| crystal | symmetry | theory | remark | result |
|---|---|---|---|---|
| AgMnCl3 | R-3 | r2SCAN+U+rVV10 | - | unit-cell volume (hexagonal axes) 660.3 Å³; number of atoms in the cell 30 |
| Er2Ni2Al intermetallic | Immm | DFT (r2SCAN) | - | unit-cell volume 179.8 Å³; number of formula units Z 2 |
| Sc2FeIr2CoAl2 | P-4m2 | DFT (PBEsol) | - | unit-cell volume (Z = 1) 111.5 Å³ |
| NbCo2Cu intermetallic | Fm-3m | hybrid DFT (HSE06) | doubtful: a missing or small moment may come from starting with too little spin, or none | unit-cell volume (Z = 4) 193.7 Å³ |
| MnFe2Pd3 intermetallic | P4/mmm | DFT (LDA) | - | unit-cell volume (6 atoms) 78.32 Å³ |
| barium lanthanum zinc oxide (BaLa2ZnO5) | I4/mcm | DFT (r2SCAN) | - | unit-cell volume 552.6 Å³; number of atoms in the cell 36 |
| gold copper fluoride (AuCuF6) | R-3 | DFT (r2SCAN) | - | unit-cell volume (hexagonal axes, 24 atoms) 336.3 Å³; volume per atom 14.01 Å³ |
| Ag3Cu2AuSn2 intermetallic | R3m | DFT (PBEsol) | - | unit-cell volume (hexagonal axes, Z = 3) 407.9 Å³ |
| Zn8HfSi7Sb16 | I-4 | HSEsol | - | unit-cell volume (64 atoms) 1747 Å³; volume per atom 27.29 Å³ |
| MgBa2B2O6 | R-3m | DFT (LDA) | - | unit-cell volume (hexagonal axes, Z = 3) 391.2 Å³ |
| La2Rb2SSe3 | P3m1 | SevenNet-0+D3(BJ) (machine-learned potential) | - | unit-cell volume 259.3 Å³; number of formula units Z 1; volume per atom 32.41 Å³ |
| molybdenum tin nitride (Mo2SnN) | P63/mmc | DFT (PBEsol) | - | unit-cell volume 115.8 Å³; number of atoms in the cell 8; volume per atom 14.48 Å³ |
| Cu3MoO6 | P-1 | DFT (r2SCAN) | - | unit-cell volume (20 atoms) 256.4 Å³ |
| Co7MgB16O32 | C2 | r2SCAN+U | - | unit-cell volume 882.6 Å³; number of formula units Z 2 |
| Zr2Pt2Se5Te3 | P3m1 | rev-vdW-DF2 | - | unit-cell volume 297.7 Å³; number of formula units Z 1 |
| SnCdSTe | P2/m | DFT (r2SCAN) | - | unit-cell volume 208.3 Å³; number of formula units Z 2; volume per atom 26.04 Å³ |
| WAl2 intermetallic | Cmcm | DFT (r2SCAN) | - | unit-cell volume (12 atoms) 180.0 Å³ |
| CdBa2SeO6 | Fm-3m | PET-OMAD-S (machine-learned potential) | - | unit-cell volume 541.2 Å³; number of atoms in the cell 40 |
| dolomite-type MgB2SnO6 | - | DFT (PBE) | - | unit-cell volume (hexagonal axes, Z = 3) 298.1 Å³ |
| IrPt2Al3 intermetallic | Cmmm | optB86b-vdW | - | unit-cell volume (Z = 2) 171.3 Å³ |
| tetragonal rutile vanadium(IV) oxide | - | PET-OMat-S (machine-learned potential) | doubtful: it relaxed to a cell whose proportions differ from the given one's by over 8% | unit-cell volume 61.81 Å³; number of atoms in the cell 6 |
| boron nitride | R3m | MACE-MPA-0 (machine-learned potential) | - | unit-cell volume (hexagonal axes) 178.1 Å³; number of formula units Z 15; volume per atom 5.937 Å³ |
| P | I4/mmm | DFT (LDA) | - | unit-cell volume 29.41 Å³; number of atoms in the cell 2; volume per atom 14.70 Å³ |
| Au2AgSn3 intermetallic | P-6m2 | MACE-MPA-0 (machine-learned potential) | - | unit-cell volume (12 atoms) 287.4 Å³; volume per atom 23.95 Å³ |